DFT results

r2SCAN+rVV10 gives hexagonal AuCs3K2Sb2 (P63/mmc) a magnetic moment per formula unit of 0.00 μB.

LDA predicts that tetragonal O6RuSnSr2 (P4/mcc) (remark: another spin order may be lower) has a magnetic moment per formula unit of 0.77 μB.

r2SCAN+rVV10 predicts that rhombohedral Al2S4Sr (R-3m) has a total spin moment per formula unit of 0.00 μB.

r2SCAN predicts that tetragonal Gd2Ni2O5 (P4/mmm) (remark: the magnetic order is undecided) has a magnetic moment per formula unit of 0.00 μB.

PBEsol gives ScFe2Ge (P63/mmc) a magnetic moment per formula unit of 3.07 μB.

r2SCAN+rVV10 gives triclinic C30H24Cl2CuN4O2 (P-1) a magnetic moment of 1.00 μB per formula unit.

r2SCAN predicts that triclinic Ge5Pt7Sb2Ti6 (P1) has a magnetic moment of 0.00 μB/formula unit.

vdW-DF2 predicts that rhombohedral CCrNbSi (R3m) (remark: another spin order may be lower) has a magnetic moment per formula unit of 1.31 μB.

r2SCAN predicts that orthorhombic O7P2Pb (P212121) has a magnetic moment of 0.00 μB/formula unit.

r2SCAN+U gives orthorhombic F10Mn3Pd2 (Pbcn) a magnetic moment of 0.00 μB/formula unit.

PBEsol predicts that Zr3Co6Al2In (Immm) (remark: another spin order may be lower) has a total spin moment of 2.97 μB per formula unit.

PBE gives tetragonal Ge2Th3 (P4/mbm) a total magnetic moment of 0.00 μB per formula unit.

RPBE predicts that orthorhombic CoFeMnPt (Pmm2) has a net moment of 0.00 μB/formula unit.

r2SCAN gives tetragonal O10PtTi4 (I41/a) a total magnetic moment per formula unit of 0.00 μB.

r2SCAN gives VCrAs2 (Pmc21) a magnetic moment of 0.00 μB/formula unit.

r2SCAN gives Cu2MgO3 (Pmmn) a total magnetic moment of 0.00 μB per formula unit.